Li2PO2N [Cmc21], wavelength: 532 by crystal optics for second-harmonic generation (r2SCAN's bands, shifted to HSE06's gap) => spatial walk-off in the optimum phase-matching direction for SHG of 532 nm light 1.4 degrees, birefringence value (Δn) at λ = 532 nm 0.114, min. phase-matched λ$_{2ω}$ 190 nm